DFT results

With LAK, we obtain for tetravanadium heptoxide in P-1 a heat of formation of -2.73 eV atom⁻¹. In experiments on V4O7 (P-1), the formation enthalpy is -635 kcal/mol (298 K).
With r²SCAN+rVV10, we obtain for the Hf2N2O (-311) surface in P1 a surface energy per unit area of 1.76 J/m^2.
With r²SCAN+rVV10, we obtain for the Ir (001)/InTaO4 (010) interface an interfacial distance of 2.00 Å.
With r2SCAN, we obtain for Mg6Rh5 in Immm a 450 nm reflectance of 52 %, a 550 nm reflectance of 59 %, a 633 nm reflectance of 61 % and a 650 nm reflectance of 60 %.
Calculations on Co3Mn2V in Cmmm with r2SCAN yield a mean atomic volume of 11.9 A^3/atom.
Calculations on OSnTi3 in Pm-3m with r2SCAN yield a ⟨q_Bader⟩(Ti) of 1.10 e, a ⟨q_Bader⟩(Sn) of -1.75 e and a ⟨q_Bader⟩(O) of -1.55 e.
With r2SCAN, we obtain for a neutral oxygen vacancy defect in Fe3O3Se2Sr2 in Pbam (at (0.23, 0.08, 0), Wyckoff 4g, in the O-rich regime) a formation energy of 5.09 eV.
Calculations on CuNa2O2Rb in Pnnm with HSE06 yield a wavenumber of the lowest-lying optical phonon at the Brillouin zone centre (negative if imaginary) of 44.89 1/cm.